Rb3HgCl5 (I4/mcm) by r²SCAN+rVV10 shifted to the HSE06 gap => n(E ⊥ c) at 589 nm 1.72, refractive index at 589 nm for light polarized along c 1.74
KOsBr6 (C2/c) by r²SCAN+rVV10 shifted to the HSE06 gap => n(589 nm) for E ⊥ bc 2.80, index of refraction for b-polarized light (589 nm) 2.71, refractive index at 589 nm for light polarized along c 3.09
K₄ZrTe₄ (#137) by r²SCAN+rVV10 shifted to the HSE06 gap => n(E ⊥ c) at 589 nm 2.33, refractive index at 589 nm for light polarized along c 2.31
NaCeO(PO₄) (#15) by r²SCAN shifted to the HSE06 gap => index of refraction at 589 nm approximately perpendicular to the bc-plane 1.73, index of refraction for b-polarized light (589 nm) 1.76, 589 nm refractive index for polarization 6° off the c-axis 1.94
Ba₂PtUS₆ (#87) by r²SCAN+rVV10 shifted to the HSE06 gap => n(E ⊥ c) at 589 nm 3.85, refractive index at 589 nm for light polarized along c 3.31
FrRbAu₄P₂ (#119) by r²SCAN+rVV10 shifted to the HSE06 gap => n(E ⊥ c) at 589 nm 3.46, refractive index at 589 nm for light polarized along c 4.91
Rb2BaPu3O12 (R-3m) by r²SCAN shifted to the HSE06 gap => n(E ⊥ c) at 589 nm 2.24, refractive index at 589 nm for light polarized along c 2.09
KUO₃Br (#63) by r²SCAN shifted to the HSE06 gap + SOC => index of refraction along a at a wavelength of 589 nm 1.85, index of refraction for b-polarized light (589 nm) 1.88, refractive index at 589 nm for light polarized along c 1.98
FrHBrCl (Pm) by r²SCAN+rVV10 shifted to the HSE06 gap => 589 nm refractive index for polarization 34° off the c-axis 1.56, index of refraction for b-polarized light (589 nm) 1.58, 589 nm refractive index along an indicatrix axis inclined at 47° to a 1.75
K₂CoH₅ (#123) by r²SCAN shifted to the HSE06 gap => n(E ⊥ c) at 589 nm 1.70, refractive index at 589 nm for light polarized along c 1.76
BaSnV₂O₈ (#12) by r²SCAN shifted to the HSE06 gap => index of refraction along a at a wavelength of 589 nm 1.90, index of refraction for b-polarized light (589 nm) 1.92, refractive index at 589 nm for light polarized along c 2.00
YSiF₇ (#4) by r²SCAN shifted to the HSE06 gap => 589 nm refractive index along an indicatrix axis inclined at 33° to a 1.43, index of refraction for b-polarized light (589 nm) 1.43, 589 nm refractive index for polarization 45° off the c-axis 1.44
Sc₂VO₅ (#5) by r²SCAN+U shifted to the HSE06 gap => 589 nm refractive index along an indicatrix axis inclined at 40° to a 2.20, 589 nm refractive index for polarization 40° off the c-axis 2.27, index of refraction for b-polarized light (589 nm) 2.31
TlCa₂BiCl₈ (#10) by r²SCAN+rVV10 shifted to the HSE06 gap => refractive index (589 nm, nearly ⊥ ab plane) 1.92, 589 nm refractive index along an indicatrix axis inclined at 6° to a 1.93, index of refraction for b-polarized light (589 nm) 1.94
Ca₄Ce₃PuN₈ (#166) by r²SCAN shifted to the HSE06 gap => n(E ⊥ c) at 589 nm 3.40, refractive index at 589 nm for light polarized along c 2.87
RuGa2 (Fddd) by r²SCAN shifted to the HSE06 gap => index of refraction along a at a wavelength of 589 nm 5.58, index of refraction for b-polarized light (589 nm) 4.79, refractive index at 589 nm for light polarized along c 5.08